DFT results

Crystal  Space group  Theory  Remark  Result
InCsI4  I41/a  HSEsol  -  conventional cell volume 1194 Å³; number of atoms in the cell 24; volume per atom 49.73 Å³
Al5AgCo4  P4/mmm  DFT-HSE06  doubtful  cell volume V 125.8 Å³; number of atoms in the cell 10
TiFe2Al  Fm-3m  GAM  doubtful  unit cell volume 216.8 Å³; number of formula units Z 4; volume per atom 13.55 Å³
NiYP2  I-4m2  DFT-HSE06  -  conventional cell volume (8 atoms) 131.4 Å³; volume per atom 16.42 Å³
CdNa3K3Br8  R-3m  r²SCAN+rVV10  -  unit cell volume (hexagonal axes) 1408 Å³; number of atoms in the cell 45
NiSn  P63/mmc  BEEF-vdW  -  volume of the conventional unit cell 71.58 Å³; number of formula units Z 2
bismuth disulfide (BiS2)  C2/m  MACE-MPA-0 (machine-learned potential)  -  unit-cell volume 618.5 Å³; number of atoms in the cell 24
ScGaN2  P-4m2  DFT (LDA)  -  unit-cell volume 50.19 Å³; number of atoms in the cell 4
Mn3O2F4  P42/mnm  DFT-r2SCAN  -  unit cell volume 210.2 Å³; number of formula units Z 2
V4NbTi  F-43m  DFT-PBEsol  -  unit-cell volume (Z = 4) 348.1 Å³; volume per atom 14.50 Å³
Ga6Co5Fe  Immm  DFT-r2SCAN  -  conventional cell volume 276.4 Å³; number of formula units Z 2
GdCd4O10B3  Cm  vdW-DF2  -  cell volume (Z = 2) 468.7 Å³
Ga3AlP4  P3m1  DFT (LDA)  -  cell volume 160.6 Å³; number of formula units Z 1
CuPtRhZr  Pmmm  DFT-r2SCAN  -  unit cell volume (Z = 1) 60.64 Å³
zinc telluride (ZnTe)  P6422  SevenNet-0+D3(BJ) (machine-learned potential)  -  volume of the unit cell 152.0 Å³; number of formula units Z 3
La2BN3  P21  DFT-r2SCAN  -  unit cell volume 181.6 Å³; number of atoms in the cell 12